Simulation summary

compound  symmetry  theory  calculated VBM–CBM gap [eV]
orthorhombic CuAu4Sn  Pmmm, no. 47  r²SCAN  0.00